First-principles data

With MS2, we obtain for FeSi2 [Cmce] a net magnetic moment per formula unit of 0.00 μB. With DFT (r2SCAN), we obtain for tetragonal copper magnesium tin sulfide [P-42m] a net magnetic moment per formula unit of 0.00 μB. With r2SCAN+rVV10, we obtain for tetragonal Y4AsSe3 [I4/mmm] a net magnetic moment per formula unit of 0.00 μB. Calculations on trigonal MnHgSeTe [P3m1] with r2SCAN+SOC (remark: not the ground state) yield a net magnetic moment per formula unit of 4.99 μB. Calculations on Pd4NiPt4 [I4/mmm] with DFT-LDA yield a net magnetic moment per formula unit of 1.76 μB. With hybrid DFT (HSE06), we obtain for Sr3MoN4 [C2/c] a net magnetic moment per formula unit of 0.00 μB. With r2SCAN+rVV10, we obtain for monoclinic WMoO6 [P21] a net magnetic moment per formula unit of 0.00 μB. Calculations on trigonal Ba2Ni3 [P-3m1] with r2SCAN+rVV10 yield a net magnetic moment per formula unit of 0.44 μB. With DFT (r2SCAN), we obtain for monoclinic Y2HfMo2Ge4 [P21/c] a net magnetic moment per formula unit of 0.00 μB. Calculations on tetragonal LuCo2Si2 [I4/mmm] with DFT (r2SCAN) yield a net magnetic moment per formula unit of 0.00 μB. Calculations on rhombohedral NaOsF6 [R-3m] with DFT (r2SCAN) (remark: another spin order may be lower) yield a net magnetic moment per formula unit of 3.00 μB. Calculations on monoclinic indium antimonate [P2/c] with optB86b-vdW yield a net magnetic moment per formula unit of 0.00 μB. Calculations on monoclinic Y2MgMoO6 [P21/c] with DFT (r2SCAN) (remark: the magnetic order is undecided) yield a net magnetic moment per formula unit of 0.00 μB. With DFT (PBE), we obtain for orthorhombic ZnCoNiO4 [Imma] (remark: another spin order may be lower) a net magnetic moment per formula unit of 1.00 μB. Calculations on Mn6Zn2CN [Fm-3m] with DFT-LDA (remark: another spin order may be lower) yield a net magnetic moment per formula unit of 6.81 μB. Calculations on rhombohedral Nb2CBi2 [R-3m] with DFT (r2SCAN) yield a net magnetic moment per formula unit of 0.00 μB.